Calculated properties

Compound & Symmetry & Method & Hole mass (in the ab plane) [m_e] & Hole mass (along c) [m_e] \\
\hline
CaZnSnF6 & P312 & r²SCAN & 1.4 & 1.4 \\